First-principles data

| Compound | Space group | System | Method | Remark | Result |
|---|---|---|---|---|---|
| HfNF | R-3m | - | r2SCAN | - | distance to the next valence band 0.97 eV |
| triclinic BaBiBS4 | P-1, no. 2 | In_B center, 1 in 6 | mBEEF | doubtful: it includes the strain energy of another functional's geometry | substitution energy 1.33 eV |
| MgMn10N8 | C2/m | - | r2SCAN | - | states at the Fermi level 0.35 per eV per atom |
| InTi5Te8 | C2/m | - | r2SCAN+rVV10 | - | formation energy -0.79 eV/atom |
| triclinic Na2Co5O10 | P1, no. 1 | - | r2SCAN+U+rVV10 | - | bulk modulus 87 GPa |
| tetragonal MnF2 | P42/nmc, no. 137 | - | r2SCAN+U | has imaginary modes | most imaginary phonon frequency -59 cm-1; highest phonon frequency 455 cm-1; highest longitudinal phonon frequency at gamma 455 cm-1 |
| orthorhombic SrCaMgSbAs | Cmc21, no. 36 | - | r2SCAN+rVV10 | - | gap slope with pressure -24.3 meV/GPa; calculated gap slope with log volume 1.03 eV; calculated least direct gap slope with log volume 0.82 eV; hydrostatic bulk modulus 42.3 GPa |
| monoclinic SrTiP2O8 | C2/c, no. 15 | Si_P center, 1 in 8 | PET-OMat-S (machine-learned potential) | - | substitution energy 0.52 eV |
| Pd2In3 | P-3m1 | Y substituting for Pd, 8.33% Y | vdW-DF3-opt2 | - | density of states within about 0.4 eV of the Fermi level 0.354 states/eV per atom |
| AmMoN3 | C2/c | - | r2SCAN | - | magnetisation 0.92 T; spin polarisation at Fermi level 100 % |
| Pa2FePt3Si4 | P-4m2 | - | r2SCAN | - | states at Fermi level with spin-orbit coupling 0.37 per eV per atom |
| HgC4N2H4Br2 | C2/m | - | r2SCAN+rVV10 | - | calculated layer band gap 1.86 eV; calculated layer least direct gap 2.14 eV; calculated layer band gap with spin-orbit coupling 1.82 eV |
| tetragonal ZrZn2Sb | I-4m2, no. 119 | - | PBEsol | - | lowest optical phonon at the zone centre (negative if imaginary) 80.19 cm⁻¹; resistivity from phonons at 300 K (in the basal plane) 20.78 μΩ cm; resistivity from phonons at 300 K (along c) 33.60 μΩ cm; electron-phonon coupling constant λ 0.334; electrons' mean free path at 300 K 7.710 nm |
| rhombohedral Y4Ir2Ga | R-3m, no. 166 | - | r2SCAN | - | unscreened plasma energy of free electrons 3.71 eV; least unscreened plasma energy over polarisations 3.65 eV; lowest plasmon 12.12 eV; sunlight absorbed by an opaque piece 48 %; daylight through a 10 nm film 36 %; width of hyperbolic range 0.00 eV |
| NaMnBrCl2 | Cmcm | - | r2SCAN+U | - | net magnetic moment 0.00 μB/atom |
| orthorhombic MnAu5 | Cmmm, no. 65 | - | MVS | - | net magnetic moment 0.76 μB/atom |